formula  symmetry  functional  result
Zn$_{2}$SnSeS$_{3}$  Cm  LDA  cell volume 304.9 Å³; number of atoms in the cell 14; volume per atom 21.78 Å³
Sc$_{2}$OCl$_{2}$  C2/m  r²SCAN+rVV10  cell volume (Z = 4) 391.0 Å³
BaMg$_{3}$SiN$_{4}$  P-1  r2SCAN  cell volume (18 atoms) 241.4 Å³
SrAu$_{2}$  P6/mmm  PET-OMat-S (machine-learned potential)  cell volume 79.46 Å³; number of atoms in the cell 3
LiIrTe$_{2}$  R-3m  MACE-MPA-0 (machine-learned potential)  cell volume (hexagonal axes) 284.4 Å³; number of formula units Z 3
Tl3ScF6  Fm-3m  r2SCAN  cell volume 780.4 Å³; number of atoms in the cell 40
Zr$_{3}$NbN$_{4}$  Pmm2  PBEsol  cell volume 91.30 Å³; number of formula units Z 1; volume per atom 11.41 Å³
Li$_{2}$NiCuO$_{4}$  Imma  SevenNet-0 (machine-learned potential)  cell volume 287.8 Å³; number of atoms in the cell 32; volume per atom 8.995 Å³